Calculated properties

* ZrPdGeSi in Pmn21: HSE12 cell volume (Z = 2) 130.0 Å³, volume per atom 16.25 Å³
* Nb₃Cu in P4/nmm: PET-OMat-S (machine-learned potential) unit cell volume (Z = 2) 135.1 Å³